Crystal, Space group, Case, Functional, Remark, Result
tetragonal CaHI, P4/nmm, hole-type charge carriers, r²SCAN+SOC, -, "max. power factor/τ (Seebeck magnitude ≥ 100 μV/K, T = 600 K) 14 ×10¹⁰ W/(m K² s)"
orthorhombic HIO3, P212121, conduction-band electrons, r²SCAN+SOC, -, highest power factor normalised by the relaxation time at room temperature 4.8 ×10¹⁰ W/(m K² s); highest power factor normalised by the relaxation time at 600 K 14 ×10¹⁰ W/(m K² s); highest power factor normalised by the relaxation time at 900 K 24 ×10¹⁰ W/(m K² s)
monoclinic magnesium scandium niobium nitride Mg2ScNbN4, P2/m, hole-type charge carriers, r²SCAN+SOC, "The undoped crystal's own electrons and holes change the coefficient by 10 μV/K or more up to 10¹⁸ per cm³ at 600 K and up to 10¹⁹ at 900 K, and the second set's often at heavier doping and lower temperature too. Those values, of which some even have their sign reversed, hang on the gap, and on giving electrons and holes the same relaxation time. r2SCAN usually makes a gap too narrow. HSE06 gives these bands a gap of 1.08 eV", "max. power factor/τ (Seebeck magnitude ≥ 100 μV/K, T = 300 K) 16 ×10¹⁰ W/(m K² s)"
tetragonal rubidium zinc hydride Rb3ZnH5, I4/mcm, conduction-band electrons, HSE06+SOC, -, highest power factor normalised by the relaxation time at room temperature 11 ×10¹⁰ W/(m K² s); highest power factor normalised by the relaxation time at 600 K 35 ×10¹⁰ W/(m K² s); highest power factor normalised by the relaxation time at 900 K 60 ×10¹⁰ W/(m K² s)
tetragonal strontium gold oxide SrAu2O4, I41/a, hole-type charge carriers, HSE06+SOC, -, highest power factor normalised by the relaxation time at room temperature 12 ×10¹⁰ W/(m K² s); highest power factor normalised by the relaxation time at 600 K 20 ×10¹⁰ W/(m K² s); highest power factor normalised by the relaxation time at 900 K 24 ×10¹⁰ W/(m K² s)
tetragonal platinum selenide PtSe, P42/mmc, hole-type charge carriers, r²SCAN+SOC, "The undoped crystal's own electrons and holes change the coefficient by 10 μV/K or more up to 10¹⁸ per cm³ at 300 K, up to 10¹⁹ at 600 K and up to 10²⁰ at 900 K, and the second set's often at heavier doping and lower temperature too. Those values hang on the gap, and on giving electrons and holes the same relaxation time. r2SCAN usually makes a gap too narrow. HSE06 gives these bands a gap of 1.07 eV", highest power factor normalised by the relaxation time at room temperature 34 ×10¹⁰ W/(m K² s); highest power factor normalised by the relaxation time at 600 K 78 ×10¹⁰ W/(m K² s); highest power factor normalised by the relaxation time at 900 K 110 ×10¹⁰ W/(m K² s)
tetragonal zirconium palladium bismuth antimonide Zr3Pd4Bi2Sb2, I-42m, hole-type charge carriers, r²SCAN+SOC, "The undoped crystal's own electrons and holes change the coefficient by 10 μV/K or more up to 10¹⁸ per cm³ at 600 K and up to 10¹⁹ at 900 K, and the second set's often at heavier doping and lower temperature too. Those values, of which some even have their sign reversed, hang on the gap, and on giving electrons and holes the same relaxation time. HSE06 gives these bands a gap of 0.78 eV", "max. power factor/τ (Seebeck magnitude ≥ 100 μV/K, T = 300 K) 16 ×10¹⁰ W/(m K² s)"
monoclinic NH4AsO2, P21/c, hole-type charge carriers, r²SCAN+SOC, -, highest power factor normalised by the relaxation time at room temperature 13 ×10¹⁰ W/(m K² s); highest power factor normalised by the relaxation time at 600 K 22 ×10¹⁰ W/(m K² s); highest power factor normalised by the relaxation time at 900 K 27 ×10¹⁰ W/(m K² s)
monoclinic BaSn2O2(OH)2, P21/m, conduction-band electrons, HSE06+SOC, -, highest power factor normalised by the relaxation time at room temperature 7.9 ×10¹⁰ W/(m K² s); highest power factor normalised by the relaxation time at 600 K 25 ×10¹⁰ W/(m K² s); highest power factor normalised by the relaxation time at 900 K 44 ×10¹⁰ W/(m K² s)
tetragonal indium aluminum arsenide In2AlAs3, I-4m2, conduction-band electrons, r²SCAN+SOC, -, highest power factor normalised by the relaxation time at room temperature 0.96 ×10¹⁰ W/(m K² s); highest power factor normalised by the relaxation time at 600 K 2.6 ×10¹⁰ W/(m K² s); highest power factor normalised by the relaxation time at 900 K 7.6 ×10¹⁰ W/(m K² s)
rhombohedral BaAl2Sb2O7, R32, hole-type charge carriers, HSE06+SOC, -, highest power factor normalised by the relaxation time at room temperature 6.1 ×10¹⁰ W/(m K² s); highest power factor normalised by the relaxation time at 600 K 13 ×10¹⁰ W/(m K² s); highest power factor normalised by the relaxation time at 900 K 18 ×10¹⁰ W/(m K² s)
Zn4SeS3, P-43m, holes, r²SCAN+SOC, -, highest power factor normalised by the relaxation time at room temperature 13 ×10¹⁰ W/(m K² s); highest power factor normalised by the relaxation time at 600 K 44 ×10¹⁰ W/(m K² s); highest power factor normalised by the relaxation time at 900 K 80 ×10¹⁰ W/(m K² s)
orthorhombic calcium tin oxide CaSn2O5, Cmcm, hole-type charge carriers, r²SCAN+SOC, -, highest power factor normalised by the relaxation time at room temperature 15 ×10¹⁰ W/(m K² s)
LaBiF6, Amm2, electrons, HSE06+SOC, -, highest power factor normalised by the relaxation time at room temperature 6.8 ×10¹⁰ W/(m K² s); highest power factor normalised by the relaxation time at 600 K 16 ×10¹⁰ W/(m K² s); highest power factor normalised by the relaxation time at 900 K 26 ×10¹⁰ W/(m K² s)
monoclinic Cu2ZnSiSeS3, Cm, conduction-band electrons, r²SCAN+SOC, -, highest power factor normalised by the relaxation time at room temperature 5.5 ×10¹⁰ W/(m K² s); highest power factor normalised by the relaxation time at 600 K 23 ×10¹⁰ W/(m K² s); highest power factor normalised by the relaxation time at 900 K 50 ×10¹⁰ W/(m K² s)
monoclinic yttrium aluminum oxide Y4Al4O11, Pm, hole-type charge carriers, r²SCAN+SOC, -, highest power factor normalised by the relaxation time at room temperature 5.0 ×10¹⁰ W/(m K² s); highest power factor normalised by the relaxation time at 600 K 11 ×10¹⁰ W/(m K² s); highest power factor normalised by the relaxation time at 900 K 15 ×10¹⁰ W/(m K² s)
monoclinic Cu2HgSnTeSe3, Cm, conduction-band electrons, r²SCAN+SOC, "The undoped crystal's own electrons and holes change the coefficient by 10 μV/K or more up to 10¹⁹ per cm³ at 300 K, up to 10¹⁹ at 600 K and up to 10²⁰ at 900 K, and the second set's often at heavier doping and lower temperature too. Those values hang on the overlap, and on giving electrons and holes the same relaxation time. r2SCAN can close a real gap", "max. power factor/τ (Seebeck magnitude ≥ 100 μV/K, T = 900 K) 15 ×10¹⁰ W/(m K² s)"
tetragonal magnesium gallium tin arsenide MgGa2SnAs4, I-42m, conduction-band electrons, HSE06+SOC, -, highest power factor normalised by the relaxation time at room temperature 3.7 ×10¹⁰ W/(m K² s); highest power factor normalised by the relaxation time at 600 K 14 ×10¹⁰ W/(m K² s); highest power factor normalised by the relaxation time at 900 K 31 ×10¹⁰ W/(m K² s)
orthorhombic calcium aluminum selenide CaAl2Se4, Cccm, conduction-band electrons, r²SCAN+SOC, -, "max. power factor/τ (Seebeck magnitude ≥ 100 μV/K, T = 300 K) 19 ×10¹⁰ W/(m K² s)"
monoclinic Ca(BF4)2, C2/m, conduction-band electrons, HSE06+SOC, -, highest power factor normalised by the relaxation time at room temperature 3.5 ×10¹⁰ W/(m K² s); highest power factor normalised by the relaxation time at 600 K 9.5 ×10¹⁰ W/(m K² s); highest power factor normalised by the relaxation time at 900 K 17 ×10¹⁰ W/(m K² s)
monoclinic calcium zinc fluoride Ca2ZnF6, P21/c, conduction-band electrons, HSE06+SOC, -, highest power factor normalised by the relaxation time at room temperature 3.2 ×10¹⁰ W/(m K² s); highest power factor normalised by the relaxation time at 600 K 8.8 ×10¹⁰ W/(m K² s); highest power factor normalised by the relaxation time at 900 K 16 ×10¹⁰ W/(m K² s)
orthorhombic calcium indium sulfide CaIn2S4, Cccm, hole-type charge carriers, HSE06+SOC, -, highest power factor normalised by the relaxation time at room temperature 14 ×10¹⁰ W/(m K² s); highest power factor normalised by the relaxation time at 600 K 29 ×10¹⁰ W/(m K² s); highest power factor normalised by the relaxation time at 900 K 44 ×10¹⁰ W/(m K² s)
monoclinic silver tin phosphide Ag3SnP7, P21/m, conduction-band electrons, HSE06+SOC, -, "max. power factor/τ (Seebeck magnitude ≥ 100 μV/K, T = 300 K) 9.1 ×10¹⁰ W/(m K² s)"
monoclinic Li2TiO3, -, hole-type charge carriers, r²SCAN+SOC, -, highest power factor normalised by the relaxation time at room temperature 22 ×10¹⁰ W/(m K² s); highest power factor normalised by the relaxation time at 600 K 45 ×10¹⁰ W/(m K² s); highest power factor normalised by the relaxation time at 900 K 55 ×10¹⁰ W/(m K² s)